Calculated properties

beryllium tungstate [P6_422] / HSE06 / net moment: 0.00 μB/atom
TaO5N [P2_1/c] / r2SCAN+rVV10 / net moment: 0.00 μB/atom
indium [P4/mmm] / r2SCAN+rVV10 / net moment: 0.00 μB/atom
PuLi3Cl7 [Cm] / r2SCAN+rVV10 / net moment: 0.36 μB/atom
LT-lithium cobalt oxide / r²SCAN / net moment: 0.00 μB/atom
L12 Fe3Ga [Pm-3m], +2% uniaxial strain along [110] / HSE06 / net moment: 2.02 μB/atom
CoMgY4 [F-43m] / r²SCAN / net moment: 0.00 μB/atom
Rb3NaU2Te6 [C2/m] / r2SCAN+rVV10 / net moment: 0.33 μB/atom
TcCrO4 [I4_1md] / r²SCAN / net moment: 0.00 μB/atom
ordered Mg0.5Zn0.5Ni2 [F-43m] / r²SCAN / net moment: 0.00 μB/atom
CoNi2Ru2 [Immm] / PBEsol / net moment: 0.21 μB/atom
Ti3Fe5As4 [Pm] / r²SCAN / net moment: 0.00 μB/atom
Pt2CuCa7O12 [C2] / r²SCAN / net moment: 0.05 μB/atom
GaZn3Mn4Si4 [Amm2] / r²SCAN / net moment: 0.73 μB/atom
CuMoO4-III [P-1], -1.5% biaxial strain in the (010) plane / HSE06 (remark: not the ground state) / net moment: 0.17 μB/atom
GaAsHBr [P3m1] / r2SCAN+rVV10 / net moment: 0.00 μB/atom
NiAuTe [Pnma] / r2SCAN+rVV10 / net moment: 0.00 μB/atom
AlCaGeH [P6_3mc] / r²SCAN / net moment: 0.00 μB/atom
ordered MgSn0.5Si0.5As2 [I-4] / r²SCAN / net moment: 0.00 μB/atom
V2SbP3O12 [C2/c] / r2SCAN+U / net moment: 0.00 μB/atom
Ga3PdU2 [P6/mmm] / r²SCAN / net moment: 0.45 μB/atom
TlNpI6 [C2/m] / r2SCAN+rVV10 / net moment: 0.00 μB/atom
Cu2Ac2O5 [C2/m] / r2SCAN+U / net moment: 0.00 μB/atom
GaNaSe2 [Pna2_1] / r2SCAN+rVV10 / net moment: 0.00 μB/atom